Br6InPb2Tl (R3, no. 146) by r²SCAN+rVV10 shifted to the HSE06 gap => ordinary refractive index at 589 nm 2.33, index of refraction along c at a wavelength of 589 nm 2.25